First-principles data

formula & space group & theory & remark & total spin moment [μB/formula unit] \\
\hline
Ca11Fe2N10 & Cm & DFT (r2SCAN) & the magnetic order is undecided & 0.00 \\
TlLa2NbO6 & C2/m & hybrid DFT (HSE06) & - & 0.00 \\